{"formula": "corundum-type Mg4Ta2O9", "sg": "P-3c1", "case": "(0001) biaxial strain, ε = -0.75%", "xc": "HSE06", "strain perpendicular to the (0001) plane [%]": 0.452}